InBr(111) (Cmcm) on a CuGaS₂(110) (I4̄2d) substrate / r2SCAN+rVV10 / separation work 0.505 J/m2 / smallest cross-interface atomic separation 2.45 Å / potential step due to the interface dipole -0.861 eV
LiF(110) (rock salt type)–W(110) interface / r2SCAN+rVV10 (remark: this method failed a lab check: a work of adhesion's change between two substrates) / ideal work of separation (W_sep) 0.72 J/m2 / effective work of adhesion min(W_sep, 2γ_metal) 0.72 J/m2 / equilibrium contact angle 145 deg
Fm-3m ScSe(100) on F-43m InSb(110) / r2SCAN+rVV10 (remark: this method failed a lab check: work of separation) / separation work 0.717 J/m2
NdPt₂(110) (Fd3̄m) on an InGaP₂(112) (P4̄m2) [zincblende (110)] substrate / r2SCAN+rVV10 (remark: this method failed a lab check: work of separation) / separation work 2.16 J/m2
TiSi(001) (Pnma) on a RbN₃(100) (I4/mcm) substrate / r2SCAN+rVV10 (remark: this method failed a lab check: work of separation) / separation work 1.01 J/m2
SrZrO₃(110) (Pm3̄m) on a CdSiAs₂(101) (I4̄2d) substrate / r2SCAN+rVV10 / separation work 0.69 J/m2 / smallest cross-interface atomic separation 2.19 Å / potential step due to the interface dipole -0.49 eV
Pnnm FeP2(101) on Pnma CaZrO3(010) / r2SCAN+rVV10 / separation work 1.71 J/m2 / smallest cross-interface atomic separation 1.70 Å / potential step due to the interface dipole 1.44 eV
FeCo(110) (Pm3̄m) on a Nd₂O₃(011̄1) (P3̄m1) substrate / r2SCAN+rVV10 (remark: this method failed a lab check: work of separation) / separation work 1.48 J/m2
HfRu(100) (Pm3̄m) on an Al₂O₃(100) (C2/m) substrate / r2SCAN+rVV10 (remark: this method failed a lab check: work of separation) / separation work 1.25 J/m2
C(100) (Fd3̄m) on an IrP₃(100) (Im3̄) substrate / r2SCAN+rVV10 / separation work 3.13 J/m2 / smallest cross-interface atomic separation 1.76 Å / potential step due to the interface dipole -0.25 eV
FeP₂(101) (Pnnm) on a BaSnO₃(100) (Pm3̄m) substrate / r2SCAN+rVV10 / separation work 2.24 J/m2 / smallest cross-interface atomic separation 1.64 Å / potential step due to the interface dipole 0.540 eV
ZnSiN₂(010) (Pna2₁) on a GeAsSe(001) (Pnna) substrate / r2SCAN+rVV10 / separation work 0.646 J/m2 / smallest cross-interface atomic separation 2.56 Å / potential step due to the interface dipole 1.01 eV
Cu(110) (Fm3̄m) on a LaCuO₂(011̄2) (R3̄m) substrate / r2SCAN+rVV10 (remark: this method failed a lab check: work of separation) / separation work 1.30 J/m2
Nb₂O₅(100) (C2/c) on an InGaN₂(010) (Pmc2₁) [wurtzite (10-10)] substrate / r2SCAN+rVV10 / separation work 1.28 J/m2 / smallest cross-interface atomic separation 2.11 Å / potential step due to the interface dipole 1.21 eV
B-terminated W₂B(001) (CuAl2 type)–Nb(110) interface / r2SCAN+rVV10 (remark: this method failed its lab check) / ideal work of separation (W_sep) 5.50 J/m2 / effective work of adhesion min(W_sep, 2γ_metal) 4.96 J/m2 / equilibrium contact angle 0 deg
Ti₃Ge(110) (I4̄) on a NdZn(110) (Pm3̄m) substrate / r2SCAN+rVV10 / separation work 2.30 J/m2 / smallest cross-interface atomic separation 2.54 Å / interfacial contact potential 0.389 eV
YAlO₃(100) (orthorhombic perovskite type)–Ni(111) interface / r2SCAN+rVV10 (remark: this method failed a lab check: a work of adhesion's change between two substrates) / ideal work of separation (W_sep) 1.50 J/m2 / effective work of adhesion min(W_sep, 2γ_metal) 1.50 J/m2 / equilibrium contact angle 113 deg
Mo₂N(001) (I4₁/amd) on a CoO(100) (Fm3̄m) substrate / r2SCAN+rVV10 (remark: this method failed a lab check: work of separation) / separation work 3.30 J/m2
MgF₂(110) (rutile type)–Rh(001) interface / r2SCAN+rVV10 (remark: this method failed a lab check: a work of adhesion's change between two substrates) / ideal work of separation (W_sep) 0.710 J/m2 / effective work of adhesion min(W_sep, 2γ_metal) 0.714 J/m2 / equilibrium contact angle 140 deg
AlB₂(101̄1) (P6/mmm) on a BaAgSb(112̄0) (P6₃/mmc) substrate / r2SCAN+rVV10 (remark: this method failed a lab check: work of separation) / separation work 1.24 J/m2
CuCrO₂(11̄02) (R3̄m) on an AgAlO₂(101̄0) (P6₃/mmc) substrate / r2SCAN+rVV10 / separation work 1.51 J/m2 / smallest cross-interface atomic separation 1.97 Å / potential step due to the interface dipole 0.34 eV
Nb₂₁S₈(110) (I4/m) on a Pd₂B(101) (Pnnm) substrate / r2SCAN+rVV10 / separation work 3.96 J/m2 / smallest cross-interface atomic separation 2.22 Å / interfacial contact potential -1.49 eV
NaCl(100) (Fm3̄m) on a PbTe(100) (Fm3̄m) substrate / r2SCAN+rVV10 / separation work 0.240 J/m2 / smallest cross-interface atomic separation 3.35 Å / potential step due to the interface dipole -0.279 eV
Pm-3m Ni3Si(100) on P4/nmm Bi2OS2(001) / r2SCAN+rVV10 (remark: this method failed a lab check: work of separation) / separation work 3.21 J/m2